Computed values

ordered AlP₀.₄As₀.₆ (C2); r2SCAN; volume of the unit cell (20 atoms): 438.2 Å³; volume per atom: 21.91 Å³
Cs₃CeNd₂S₆ (C2/m); r²SCAN+rVV10; volume of the conventional unit cell: 745.7 Å³; number of atoms in the cell: 24; volume per atom: 31.07 Å³